Calculated properties

HSE06 gives PuCe2Sr3N6 (C2/m) a computed band-gap energy of 1.4 eV. r²SCAN gives Zn6IrNi5 (Cmmm) a computed band-gap energy of 0.0 eV. r²SCAN+rVV10 predicts that AgIn5Se8 (P-42m) (at 300 K) has a size of cubic forces relative to harmonic forces in per cent for classical thermal motion of 20, a four-phonon scattering as a percentage of all scattering of heat-carrying phonons of 22 and a wave-like tunneling share of κL in percent of 6. HSE06 predicts that BaScB2O6 (R-3) has a computed band gap in one spin channel of 7.13 eV. r²SCAN gives Ni2IrPt2 (R-3m) a magnetic moment at the Ni site of 1.01 μB, a magnetic moment at the Ir site of 0.62 μB and a magnetic moment at the Pt site of 0.26 μB. r²SCAN with HSE06 band edges gives a Be-for-B substitution (Be(B)) in Li4CaB2O6 (Pnnm) a ZPL energy for electron capture by the 0 charge state of 5.18 eV, a structural relaxation energy after a defect of charge 0 captures an electron of 1.11 eV, a ⟨ħω⟩ (e⁻ capture, initial q = 0) of 79 meV, a lower-bound Huang-Rhys factor for capture of an electron by the defect with charge 0 of 14.0, a classical activation energy for non-radiative electron capture by a centre of charge 0 of 3.71 eV and an emission maximum assuming radiative electron capture by a center of charge 0 of 4.07 eV. r²SCAN predicts that Bi2MoTi5 (I4/mmm) has a magnetization M of 0.0 Bohr magnetons per atom. r²SCAN+rVV10 gives SnHgRbTe3 (Cmcm) a computed E_gap with SO coupling of 0.00 eV. HSE06 gives N on O's site in ZrCuSiAs-type LaZnAsO (P4/nmm) a (1−/0) CTL above the VBM of 0.01 eV and a (1−/0) CTL below the CBM of 1.29 eV. MACE-MPA-0 (machine-learned potential) gives AlZnAgSc (F-43m) (+1% biaxial strain in the (001) plane) a strain energy of 0.654 meV per atom and a mean in-plane stress σ∥ (positive = tensile) of 0.629 GPa. r²SCAN+U gives Ni2NbO5 (Pbca) a V/N of 11 A^3/atom. r²SCAN predicts that Ga5FeTi (P4/mmm) has a G-modulus of 55.7 GPa, a Young modulus of 143 GPa, a Poisson's ratio ν of 0.28, a crystal density of 7.04 g/cm^3, a bulk modulus B of 108 GPa and a universal anisotropy index (5G_V/GR + KV/KR − 6) of 0.22.